Calculated properties

Task: estimate the r2SCAN result for orthorhombic Ga5Cu3Sc2 (Cmc21, orthorhombic).
Answer: number of electrons in occupied 4p states per Ga atom 2.4 and normalized first moment of the occupied Ga 4p projected density of states about EF -3.48 eV

Task: estimate the r2SCAN result for orthorhombic Zn3La3Ca (Cmmm, orthorhombic).
Answer: Ca 3d contribution to N(EF) in states per eV per Ca atom 0.33, La 5d contribution to N(EF) in states per eV per La atom 1.07, La 4f contribution to N(EF) in states per eV per La atom 0.12 and Zn 3d contribution to N(EF) in states per eV per Zn atom 0.012

Task: estimate the r2SCAN+rVV10 and r2SCAN result for monoclinic NH4BAsO4F (Cc, monoclinic).
Answer: electron–LO-phonon coupling constant αe 2.44, electron polaron binding energy 190 meV, electron polaron mass 1.0 m₀ and average ħω_LO 76 meV

Q: What does r2SCAN give for La5Pt6 (Cmmm)?
A: The unscreened plasma energy of the conduction electrons is 3.70 eV, the smallest principal Drude plasma energy ħω_p is 3.31 eV, the lowest plasmon energy is 11.14 eV, the opaque-surface solar absorptance α_sol is 49 %, the fraction of daylight transmitted by a 10-nm-thick film is 26 % and the hyperbolic spectral bandwidth Δ(ħω) is 0.00 eV.